cadmium pertechnetate (CdTc₂O₈) (space group P3̄m1, no. 164) by r2SCAN+rVV10 → basal-plane hole effective mass 3.7 m_0, effective hole mass along the crystallographic c axis 5.2 m_0
MnThBr₆ (space group P3̄1m, no. 162) by r2SCAN+U+rVV10 → basal-plane hole effective mass 5.3 m_0, effective hole mass along the crystallographic c axis 7.9 m_0
RbK₂GaI₄ (space group P2/m, no. 10) by r2SCAN+rVV10 → m* of holes at 4° from the a-axis 2.6 m_0, hole effective mass along the b axis 3.1 m_0, hole eff. mass (4° from ab-plane normal) 6.1 m_0
Ca₁₀(AsO₄)₆(CO₃) (space group P1, no. 1) by r2SCAN → hole mass along the a-axis 37 m_0
CsRbCdCl₄ (space group I4mm, no. 107) by r2SCAN+rVV10 → basal-plane hole effective mass 1.2 m_0, effective hole mass along the crystallographic c axis 20 m_0
wurtzite-derived Zn₃MoN₄ by r2SCAN → hole effective mass along the b axis 1.4 m_0, effective hole mass along the crystallographic c axis 1.7 m_0, hole mass along the a-axis 2.0 m_0
K₃NdY₂Se₆ (space group C2/m, no. 12) by r2SCAN+rVV10 → hole mass along the a-axis 0.53 m_0, hole effective mass along the b axis 0.53 m_0, hole effective mass m_h* normal to the (001) plane 2.9 m_0
C₂H₈I₂N₄S₂ (space group C2/c, no. 15) by r2SCAN+rVV10 → hole effective mass at 9 degrees from the crystallographic c direction 0.93 m_0, hole effective mass along the b axis 2.9 m_0, effective hole mass along a direction tilted 9° from the normal to the b–c plane 6.4 m_0